DFT results

## NiIr (C2/m, monoclinic)
r2SCAN + spin-orbit coupling results
magnetic anisotropy ΔE: 0.45 meV per magnetic atom

## VTeS₂ (P2/m, monoclinic)
r2SCAN + spin-orbit coupling results
magnetic anisotropy ΔE: 0.091 meV per magnetic atom
spin-only saturation magnetization μ₀M_s: 0.10 T

## LaNiRuP2 (I-4m2)
r2SCAN + spin-orbit coupling results
magnetic anisotropy ΔE: -0.077 meV per magnetic atom
spin-only saturation magnetization μ₀M_s: 0.08 T

## BaY₂CuO₅ (Y-211) (Pnma, orthorhombic)
r2SCAN + spin-orbit coupling results
magnetic anisotropy ΔE: 0.10 meV per magnetic atom

## CoPd₅Pt₆ (Immm, orthorhombic)
r2SCAN + spin-orbit coupling results
magnetic anisotropy ΔE: 3.3 meV per magnetic atom
magnetic hardness parameter κ: 5.24
upper limit of the energy product: 27 kJ/m³
spin-only saturation magnetization μ₀M_s: 0.37 T

## Mn₄CoRu₃ (P4/mmm, tetragonal)
r2SCAN + spin-orbit coupling results
magnetic anisotropy ΔE: 0.028 meV per magnetic atom
magnetic hardness parameter κ: 0.34
upper limit of the energy product: 329 kJ/m³
spin-only saturation magnetization μ₀M_s: 1.52 T